DFT results

LaSc2In3 (P4/mmm) by r²SCAN => g(E_F) 0.61 per eV per atom
RuCuAl2 (#123) by r²SCAN => real part of the dielectric function at 633 nm -4.8, ε_2 at 633 nm 20